First-principles data

When NH4FeS2O8 [R3, rhombohedral] is calculated with r2SCAN+U+rVV10, the magnetic moment is 0.00 Bohr magnetons per atom. We ran r²SCAN on Fe4HfB2 [P4_2/mnm, tetragonal] and found that its magnetic moment is 1.20 Bohr magnetons per atom. We ran r2SCAN+U on Sr2MnCO3F5 [P2_1/c, monoclinic] (remark: the magnetic order is undecided) and found that its magnetic moment is 0.33 Bohr magnetons per atom. When VNi6Zn5 [Cmmm] is calculated with r²SCAN, the magnetic moment is 0.00 Bohr magnetons per atom. We ran r²SCAN on LaSeS [Pnma, orthorhombic] and found that its magnetic moment is 0.00 Bohr magnetons per atom. We ran r²SCAN on Ga20Zn5O2N22 [Imm2, orthorhombic] and found that its magnetic moment is 0.00 Bohr magnetons per atom. When MgAs2 [I4_122, tetragonal] is calculated with r2SCAN+rVV10, the magnetic moment is 0.00 Bohr magnetons per atom. We ran HSE06 on Cu2Ni7 [P-31m, trigonal] (at 12 GPa) (remark: doubtful: the cell isn't fully relaxed) and found that its magnetic moment is 0.61 Bohr magnetons per atom. We ran r²SCAN on ZrMnAgS4 [Imma, orthorhombic] and found that its magnetic moment is 0.00 Bohr magnetons per atom. When Al7Mo4Ce4C3 [P-1, triclinic] is calculated with r²SCAN, the magnetic moment is 0.14 Bohr magnetons per atom. When AlGeSe [R-3m, rhombohedral] is calculated with r²SCAN, the magnetic moment is 0.00 Bohr magnetons per atom. When SnTiCa2O6 [P2_1/c, monoclinic] is calculated with r²SCAN, the magnetic moment is 0.00 Bohr magnetons per atom. When ReVTa [Imma, orthorhombic] is calculated with r²SCAN, the magnetic moment is 0.00 Bohr magnetons per atom. When Pd3WTi4 [P4/mmm, tetragonal] is calculated with r²SCAN, the magnetic moment is 0.00 Bohr magnetons per atom. When Cr2InAs3 [P3] is calculated with r2SCAN+rVV10 (remark: the magnetic order is undecided), the magnetic moment is 0.36 Bohr magnetons per atom. We ran MS-B86bl on Rh3MnSc2 [Cmmm, orthorhombic] and found that its magnetic moment is 0.75 Bohr magnetons per atom. We ran r²SCAN on CrMoB [Pnma, orthorhombic] and found that its magnetic moment is 0.00 Bohr magnetons per atom. We ran r2SCAN+U+rVV10 on FeI2Br [Imm2] and found that its magnetic moment is 0.00 Bohr magnetons per atom. When Mo2Sc3Bi3Se10S3 [P312, trigonal] is calculated with HSE06+D3, the magnetic moment is 0.00 Bohr magnetons per atom. We ran MVS on Co4Mn2SiGe [P4/mmm, tetragonal] and found that its magnetic moment is 1.28 Bohr magnetons per atom. We ran HSE06 on ReBi3O8 [Ia-3, cubic] and found that its magnetic moment is 0.00 Bohr magnetons per atom. When CoCuLa2O6 [R-3, rhombohedral] is calculated with r2SCAN+U, the magnetic moment is 0.20 Bohr magnetons per atom. When SrLaVO4 [Cmmm] is calculated with BLYP, the magnetic moment is 0.28 Bohr magnetons per atom. When Ni6WNb [P4/mmm, tetragonal] is calculated with r²SCAN, the magnetic moment is 0.00 Bohr magnetons per atom.